With r2SCAN, we obtain for L12 YAl3 (Pm-3m) a total moment μ_tot of 0.00 μB per formula unit. With r²SCAN+U+rVV10, we obtain for InTi2Cl8 (C2/m) a total moment μ_tot of 0.00 μB per formula unit. Calculations on Mg2Zn3Sn6 (Cmcm) with r2SCAN yield a total moment μ_tot of 0.00 μB per formula unit. With r2SCAN, we obtain for Ti2V11 (R-3m) a total moment μ_tot of 1.74 μB per formula unit. With r²SCANh, we obtain for CaIr2P2 (P3_221) a total moment μ_tot of 0.00 μB per formula unit. Calculations on double perovskite Ca2InNbO6 with r2SCAN yield a total moment μ_tot of 0.00 μB per formula unit. Calculations on Zn3Be2O5 (Cmc2_1) with PBE yield a total moment μ_tot of 0.00 μB per formula unit. With r²SCAN+U, we obtain for Mg4VO5 (I4/m) a total moment μ_tot of 0.00 μB per formula unit. With r2SCAN, we obtain for Cs2TeOF4 (Cmcm) a total moment μ_tot of 0.00 μB per formula unit. With LDA (VWN), we obtain for NbAlCo4 (F-43m) a total moment μ_tot of 0.00 μB per formula unit. Calculations on Co2PtNi3 (Amm2) with PBEsol (remark: another spin order may be lower) yield a total moment μ_tot of 5.83 μB per formula unit. Calculations on CoNi7 (Fm-3m) with r2SCAN yield a total moment μ_tot of 6.92 μB per formula unit.